First-principles data

Y₀.₂₅La₀.₇₅B₄ in P4/mbm, randomly substituted solid solution
functional: DFT-r2SCAN
heat of mixing: 6.4 meV/atom
regular-solution interaction parameter: 0.171 eV per shared site
mass density: 5.14 g/cm3
(V − V_Vegard)/V_Vegard: 0.1 %

HgSeTe (Te fraction 0.881) in P3₂21, randomly substituted solid solution
functional: r2SCAN+rVV10
heat of mixing: 3.9 meV/atom
regular-solution interaction parameter: 0.075 eV per shared site
mass density: 8.83 g/cm3
(V − V_Vegard)/V_Vegard: 0.3 %

Sr0.5La0.5Al4 in I4/mmm, random alloy
functional: DFT-r2SCAN
heat of mixing: 3.3 meV/atom
regular-solution interaction parameter: 0.066 eV per shared site
mass density: 3.38 g/cm3
(V − V_Vegard)/V_Vegard: -0.1 %

Zr0.733Y0.267N in Fm-3m, random alloy
functional: DFT-r2SCAN
heat of mixing: 5.7 meV/atom
regular-solution interaction parameter: 0.059 eV per shared site
total spin moment per atom: 0.00 μB/atom
mass density: 6.88 g/cm3
(V − V_Vegard)/V_Vegard: -0.7 %

Sr₂V₀.₅Fe₀.₅O₄ in I4/mmm, randomly substituted solid solution
functional: r2SCAN+U
heat of mixing: -49.3 meV/atom
regular-solution interaction parameter: -1.379 eV per shared site
total spin moment per atom: 0.00 μB/atom
mass density: 5.15 g/cm3
(V − V_Vegard)/V_Vegard: 1.6 %

Ni₀.₂₅Zn₀.₇₅CO₃ in R-3c, randomly substituted solid solution
functional: r2SCAN+U
heat of mixing: 0.5 meV/atom
regular-solution interaction parameter: 0.015 eV per shared site
total spin moment per atom: 0.00 μB/atom
mass density: 4.44 g/cm3
(V − V_Vegard)/V_Vegard: 0.0 %

Zr₅Si₀.₇₅Pt₂.₂₅ in P6₃/mcm, randomly substituted solid solution
functional: DFT-r2SCAN
heat of mixing: 27.9 meV/atom
regular-solution interaction parameter: 0.397 eV per shared site
total spin moment per atom: 0.00 μB/atom
mass density: 9.63 g/cm3
(V − V_Vegard)/V_Vegard: -0.1 %

Sr0.486Ba0.514O2 in I4/mmm, random alloy
functional: DFT-r2SCAN
heat of mixing: 11.5 meV/atom
regular-solution interaction parameter: 0.138 eV per shared site
mass density: 5.19 g/cm3
(V − V_Vegard)/V_Vegard: 1.6 %